Calculated properties

tetragonal titanium indium carbide (Ti4In2C) (I4_1/amd) was studied in r2SCAN, where its saturation magnetic polarisation Js equals 0.15 T and its spin polarisation P(EF) equals -34 %.

Within r2SCAN, monoclinic Na2(HF2)F2 (P2/m) is found to have a saturation magnetic polarisation Js of 0.13 T.

cubic gadolinium ruthenium germanide (Gd3Ru4Ge13) (Pm-3n) was studied in r2SCAN, where its saturation magnetic polarisation Js equals 0.22 T and its spin polarisation P(EF) equals 4 %.

tetragonal intermetallic V2MoRh (P4/mmm) was studied in r2SCAN, where its saturation magnetic polarisation Js equals 0.21 T and its spin polarisation P(EF) equals 66 %.

Within r2SCAN+U, rhombohedral cesium copper chromium fluoride (Cs2Cu3CrF12) (R-3m) is found to have a saturation magnetic polarisation Js of 0.041 T.

Within r2SCAN+rVV10, Rb2AgCrSe4 (Fddd) is found to have a saturation magnetic polarisation Js of 0.049 T and a spin polarisation P(EF) of 100 %.

Na2SrMnBr8 (P2/m) was studied in r2SCAN+U+rVV10, where its saturation magnetic polarisation Js equals 0.099 T.

Within r2SCAN, monoclinic vanadium chromium boride (V9Cr3B8) (P2/m) is found to have a saturation magnetic polarisation Js of 0.022 T and a spin polarisation P(EF) of 1 %.